In3AuPd5 (No. 193) by DFT (r2SCAN) → nearest neighbours (Pd–In) 2.62 Å, nearest neighbours (Au–Au) 2.81 Å, nearest neighbours (Pd–Pd) 2.81 Å
Al2Sr3N4 (No. 52) by DFT (r2SCAN) → electron Frohlich coupling 1.71, electron polaron binding 76 meV, electron polaron mass 0.51 m_e, mean longitudinal polar phonon 44 meV
hexagonal Gd2O2S by DFT (r2SCAN) → distance to the next valence band of its spin 0.00 eV
CuClI (P-1), P-1 order with 62% unlike pairs by PBEsol+DMFT → largest lasting moment of a d shell in the paramagnet 0.012 μB, largest instantaneous moment of a d shell 0.311 μB, mass enhancement of the quasiparticles 1.001
Hg2CsF6 (No. 225) by a learned potential, harmonic, on a structure that the potential relaxed and DFT didn't → lowest optical phonon at Γ (negative if imaginary) by a learned potential -213 cm⁻¹, highest phonon at Γ without the LO shift by a learned potential 437 cm⁻¹, lowest phonon among the waves that double the cell (negative if imaginary) by a learned potential -222 cm⁻¹, most imaginary phonon (negative, or 0 if there is none) by a learned potential -222 cm⁻¹, top of the phonon spectrum by a learned potential 459 cm⁻¹
Sc2HfIr3 (P4/mmm) by DFT (r2SCAN) → shear modulus 81.4 GPa, Young's modulus 212 GPa, Poisson ratio 0.30, density 13.8 g/cm³, hydrostatic bulk modulus 181 GPa, universal anisotropy index 0.12
NiV3P6O24 (No. 1) by r2SCAN+U → site moments (Ni) 1.14 μB
W3VSi2C6 (P3m1), at 10 GPa by DFT (PBEsol) → lowest optical phonon at the zone centre (negative if imaginary) 17.30 cm⁻¹
hexagonal CdSe(10-10) covered by GeSb2Te4(0001) by r2SCAN+rVV10 with HSE06 band edges → valence offset (film less substrate) 0.944 eV
Ge3TeSe2 (No. 156) by r2SCAN+rVV10 shifted to the HSE06 gap → calculated onset above band gap 0.16 eV, onset of direct absorption at 10 per μm 1.18 eV, direct absorption at 589 nm 74 per μm, efficiency of an ideal solar cell 0.5 μm thick by direct absorption 19.9 %
Pt3RuSc4 (No. 123), (104) surface plane, Pt3RuSc4 termination above Pt3RuSc4 by DFT (r2SCAN) → work function 3.91 eV
Ru5NbTi4 (No. 123) by DFT (r2SCAN) → bulk modulus 235 GPa